Computed values

SrInPuBr6 in P-31c | r2SCAN+rVV10 | volume of the unit cell (Z = 2) 678.8 Å³
GeAlAsSe in P4/mmm | PET-OMat-S (machine-learned potential) | volume of the unit cell (4 atoms) 81.49 Å³